Computed values

DFT (PBE) predicts that FeB-type BTi has a cell volume of 85.20 Å³ and a number of formula units Z of 4.
r2SCAN meta-GGA predicts that Ti2MoGa2 in C2/m has a volume of the unit cell of 156.1 Å³, a number of atoms in the cell of 10 and a volume per atom of 15.61 Å³.
PET-MAD-S 1.6 (machine-learned potential) gives ordered Cd$_{0.25}$Hg$_{0.375}$Zn$_{0.375}$S in P3m1 a unit cell volume (16 atoms) of 373.8 Å³ and a volume per atom of 23.36 Å³.
PET-MAD-S 1.6+D3(BJ) (machine-learned potential) predicts that C$_6$F$_4$S$_4$ in P2$_1$/c has a cell volume V of 436.0 Å³ and a number of atoms in the cell of 28.
DFT-LDA predicts that GeHg$_2$P$_4$Sn in I$\bar{4}$ has a conventional cell volume of 365.8 Å³ and a number of formula units Z of 2.
HSE06 hybrid DFT predicts that LaZrAu$_2$Ge$_2$ (lanthanum zirconium gold germanide) in P$\bar{3}$m1 has a unit cell volume of 126.7 Å³ and a number of atoms in the cell of 6.
r2SCAN+rVV10 predicts that CoTeCl in P63/mmc has a unit cell volume of 271.8 Å³, a number of formula units Z of 4 and a volume per atom of 22.65 Å³.
DFT (PBEsol) predicts that A15 AlNb$_3$ in Pm$\bar{3}$n has a unit cell volume (8 atoms) of 135.7 Å³.
r2SCAN meta-GGA gives CaCo2B6 in Immm a unit cell volume (Z = 2) of 157.7 Å³.
DFT-LDA predicts that monoclinic GaInO$_3$ in C2/m has a unit cell volume (Z = 4) of 243.1 Å³ and a volume per atom of 12.16 Å³.
DFT-LDA predicts that intermetallic ScPt in R$\bar{3}$m has a unit cell volume (hexagonal axes) of 100.8 Å³ and a number of atoms in the cell of 6.
DFT (PBEsol) predicts that HfPd2In in Fm-3m has a volume of the unit cell of 275.3 Å³ and a number of atoms in the cell of 16.